Task: estimate the r2SCAN result for AlCu2Se2S (space group Cc, monoclinic).
Answer: cell volume 483.1 Å³ and number of formula units Z 4

Q: What does rVV10 give for B2 AlRh?
A: The cell volume is 27.53 Å³ and the number of formula units Z is 1.